Computed values

When BaCu₃Ti₄O₁₂ (Im3̄) is calculated with r2SCAN+U, the magnetic moment per formula unit is 0.00 μB.
We ran r2SCAN+rVV10 on PdPtAg₂Cd₄ (P4mm) and found that its magnetic moment per formula unit is 0.00 μB.
We ran r²SCAN on W2RuSi3 (R-3m) and found that its magnetic moment per formula unit is 0.00 μB.
When Na₆CoSe₄ (P6₃mc) is calculated with r²SCAN, the magnetic moment per formula unit is 0.00 μB.
We ran GGA-PBEsol on Pt₄FeZn₃ (I4/mmm) (remark: another spin order may be lower) and found that its magnetic moment per formula unit is 3.88 μB.
We ran r²SCAN on LiBeP (R3m) and found that its magnetic moment per formula unit is 0.00 μB.
When Cs2AgCl3 (Pnma) is calculated with r2SCAN+rVV10, the magnetic moment per formula unit is 0.00 μB.
We ran GGA-PBEsol on Pt₄SiH₂ (P4/mmm) and found that its magnetic moment per formula unit is 0.00 μB.